Computed values

According to r2SCAN, orthorhombic SrAg2InGa in Imm2 has a field gradient Vzz (Sr) of -2.37 ×10²¹ V/m², a field gradient's asymmetry (Sr) of 0.41, a quadrupole coupling size (Sr) of 17.5 MHz, a highest NQR line (Sr) of 2.87 MHz, a field gradient Vzz (In) of 4.34 ×10²¹ V/m² and a field gradient's asymmetry (In) of 0.72. At the r²SCAN+rVV10 level, monoclinic RbNa3Ag2Bi2 in Pm shows a field gradient Vzz (Rb) of -3.35 ×10²¹ V/m², a field gradient's asymmetry (Rb) of 0.26, a quadrupole coupling size (Rb) of 10.8 MHz, a highest NQR line (Rb) of 5.47 MHz, a field gradient Vzz (Ag) of -16.8 ×10²¹ V/m² and a field gradient's asymmetry (Ag) of 0.40. At the r2SCAN level, Pu2N2F in C2/m shows a field gradient Vzz (N) of -0.169 ×10²¹ V/m², a field gradient's asymmetry (N) of 0.27, a quadrupole coupling size (N) of 0.084 MHz, a highest NQR line (N) of 0.068 MHz, a field gradient Vzz (F) of -1.78 ×10²¹ V/m² and a field gradient's asymmetry (F) of 0.28. At the r²SCAN+rVV10 level, monoclinic Ta2PtS6 in C2/m shows a field gradient Vzz (Ta) of -14.3 ×10²¹ V/m², a field gradient's asymmetry (Ta) of 0.60, a quadrupole coupling size (Ta) of 1098 MHz and a highest NQR line (Ta) of 226 MHz. According to r²SCAN+rVV10, triclinic C30H28B2N2O4 in P-1 has a field gradient Vzz (B) of -1.57 ×10²¹ V/m², a field gradient's asymmetry (B) of 0.51, a quadrupole coupling size (B) of 1.54 MHz, a highest NQR line (B) of 0.804 MHz, a field gradient Vzz (N) of 3.07 ×10²¹ V/m² and a field gradient's asymmetry (N) of 0.77. At the r²SCAN+rVV10 level, monoclinic CsLiZn2Cl6 in C2/c shows a field gradient Vzz (Cs) of 2.42 ×10²¹ V/m², a field gradient's asymmetry (Cs) of 0.57, a quadrupole coupling size (Cs) of 0.201 MHz, a highest NQR line (Cs) of 0.042 MHz, a field gradient Vzz (Li) of 0.119 ×10²¹ V/m² and a field gradient's asymmetry (Li) of 0.93. According to r²SCAN+U+rVV10, monoclinic Ni(HSeO3)2·4H2O in C2/c has a field gradient Vzz (Ni) of -2.41 ×10²¹ V/m², a field gradient's asymmetry (Ni) of 0.69, a quadrupole coupling size (Ni) of 9.43 MHz, a highest NQR line (Ni) of 5.08 MHz, a field gradient Vzz (Se) of -36.2 ×10²¹ V/m² and a field gradient's asymmetry (Se) of 0.35. According to r2SCAN, hexagonal YCuGe in P63/mmc has a field gradient Vzz (Ge) of 0.52 ×10²¹ V/m², a field gradient's asymmetry (Ge) of 0.00, a quadrupole coupling size (Ge) of 2.48 MHz and a highest NQR line (Ge) of 0.413 MHz. According to r2SCAN, tetragonal Cu2PdAsSe4 in I-4 has a field gradient Vzz (As) of 1.53 ×10²¹ V/m², a field gradient's asymmetry (As) of 0.00, a quadrupole coupling size (As) of 11.5 MHz, a highest NQR line (As) of 5.74 MHz, a field gradient Vzz (Se) of 33.0 ×10²¹ V/m² and a field gradient's asymmetry (Se) of 0.11. According to r2SCAN, tetragonal Mg2Pd3Cu in P4/mmm has a field gradient Vzz (Mg) of 0.13 ×10²¹ V/m², a field gradient's asymmetry (Mg) of 0.00, a quadrupole coupling size (Mg) of 0.615 MHz, a highest NQR line (Mg) of 0.185 MHz, a field gradient Vzz (Cu) of 1.20 ×10²¹ V/m² and a field gradient's asymmetry (Cu) of 0.00. According to r²SCAN+rVV10, monoclinic CsRb2YBr6 in P21/c has a field gradient Vzz (Cs) of 5.17 ×10²¹ V/m², a field gradient's asymmetry (Cs) of 0.81, a quadrupole coupling size (Cs) of 0.429 MHz, a highest NQR line (Cs) of 0.085 MHz, a field gradient Vzz (Rb) of 2.72 ×10²¹ V/m² and a field gradient's asymmetry (Rb) of 0.53. At the r2SCAN level, tetragonal Rb2CuF6 in I4/mmm shows a field gradient Vzz (Rb) of -0.36 ×10²¹ V/m², a field gradient's asymmetry (Rb) of 0.02, a quadrupole coupling size (Rb) of 1.18 MHz, a highest NQR line (Rb) of 0.588 MHz, a field gradient Vzz (Cu) of 14.2 ×10²¹ V/m² and a field gradient's asymmetry (Cu) of 0.01. According to r²SCAN+rVV10, monoclinic C7H7NO6Zn in C2/c has a field gradient Vzz (N) of -7.31 ×10²¹ V/m², a field gradient's asymmetry (N) of 0.21, a quadrupole coupling size (N) of 3.61 MHz, a highest NQR line (N) of 2.90 MHz, a field gradient Vzz (Zn) of 6.09 ×10²¹ V/m² and a field gradient's asymmetry (Zn) of 0.68. According to r2SCAN, tetragonal WMn2Pd9 in P4/mmm has a field gradient Vzz (W) of -0.43 ×10²¹ V/m², a field gradient's asymmetry (W) of 0.00, a field gradient Vzz (Mn) of 0.53 ×10²¹ V/m², a field gradient's asymmetry (Mn) of 0.00, a quadrupole coupling size (Mn) of 4.21 MHz and a highest NQR line (Mn) of 1.26 MHz. At the r2SCAN level, monoclinic CaMg9Au3 in C2/m shows a field gradient Vzz (Ca) of -0.98 ×10²¹ V/m², a field gradient's asymmetry (Ca) of 0.31, a quadrupole coupling size (Ca) of 0.967 MHz and a highest NQR line (Ca) of 0.205 MHz. At the r²SCAN+rVV10 level, RbIn5I6 in C2/m shows a field gradient Vzz (Rb) of -0.58 ×10²¹ V/m², a field gradient's asymmetry (Rb) of 0.35, a quadrupole coupling size (Rb) of 1.87 MHz and a highest NQR line (Rb) of 0.955 MHz. At the r2SCAN level, cubic Ba2OsH6 in Fm-3m shows a field gradient Vzz (Ba) of 0.00 ×10²¹ V/m², a field gradient Vzz (Os) of 0.00 ×10²¹ V/m², a field gradient Vzz (H) of 1.02 ×10²¹ V/m², a field gradient's asymmetry (H) of 0.00, a quadrupole coupling size (H) of 0.070 MHz and a highest NQR line (H) of 0.053 MHz. At the r2SCAN level, tetragonal YbCuSb2 in P4/nmm shows a field gradient Vzz (Cu) of 0.04 ×10²¹ V/m², a field gradient's asymmetry (Cu) of 0.00, a quadrupole coupling size (Cu) of 0.219 MHz and a highest NQR line (Cu) of 0.109 MHz. At the r2SCAN level, La3Mg2Ge4 in C2/m shows a field gradient Vzz (Mg) of 0.74 ×10²¹ V/m², a field gradient's asymmetry (Mg) of 0.97, a quadrupole coupling size (Mg) of 3.56 MHz and a highest NQR line (Mg) of 0.947 MHz. According to r2SCAN, monoclinic Sc4BiSbSe2 in P2/m has a field gradient Vzz (Bi) of -4.07 ×10²¹ V/m², a field gradient's asymmetry (Bi) of 0.29, a quadrupole coupling size (Bi) of 41.5 MHz, a highest NQR line (Bi) of 6.87 MHz, a field gradient Vzz (Sb) of -0.68 ×10²¹ V/m² and a field gradient's asymmetry (Sb) of 0.36. At the r2SCAN level, orthorhombic Ti2MnRh3 in Cmmm shows a field gradient Vzz (Ti) of -0.97 ×10²¹ V/m², a field gradient's asymmetry (Ti) of 0.84, a quadrupole coupling size (Ti) of 5.79 MHz, a highest NQR line (Ti) of 1.15 MHz, a field gradient Vzz (Mn) of 0.83 ×10²¹ V/m² and a field gradient's asymmetry (Mn) of 0.04. According to r2SCAN, hexagonal Hf4GaC2Sb in P-6m2 has a field gradient Vzz (Ga) of -17.0 ×10²¹ V/m², a field gradient's asymmetry (Ga) of 0.00, a quadrupole coupling size (Ga) of 70.3 MHz, a highest NQR line (Ga) of 35.1 MHz, a field gradient Vzz (C) of 0.16 ×10²¹ V/m² and a field gradient's asymmetry (C) of 0.00. According to r2SCAN, hexagonal Gd2OSeF2 in P63/m has a field gradient Vzz (O) of 1.18 ×10²¹ V/m², a field gradient's asymmetry (O) of 0.19, a quadrupole coupling size (O) of 0.733 MHz, a highest NQR line (O) of 0.218 MHz, a field gradient Vzz (Se) of -4.70 ×10²¹ V/m² and a field gradient's asymmetry (Se) of 0.72. At the r²SCAN+rVV10 level, monoclinic Sn4GeSe6 in Cc shows a field gradient Vzz (Ge) of -3.66 ×10²¹ V/m², a field gradient's asymmetry (Ge) of 0.49, a quadrupole coupling size (Ge) of 17.4 MHz and a highest NQR line (Ge) of 2.84 MHz.